Simulation summary

r2SCAN+rVV10 shifted to the HSE06 gap run on RbLiPtCl6 (P312) finished: ordinary refractive index at 589 nm = 1.93, refractive index nc at 589 nm = 1.89
r2SCAN shifted to the HSE06 gap run on KRuO4 (I41/a) finished: ordinary refractive index at 589 nm = 2.02, refractive index nc at 589 nm = 2.32
r2SCAN shifted to the HSE06 gap run on AlCa3Na3P4 (P63mc) finished: ordinary refractive index at 589 nm = 2.85, refractive index nc at 589 nm = 2.90
r2SCAN shifted to the HSE06 gap + spin-orbit coupling run on PbCsBrCl2 (P4/mbm) finished: ordinary refractive index at 589 nm = 2.08, refractive index nc at 589 nm = 2.43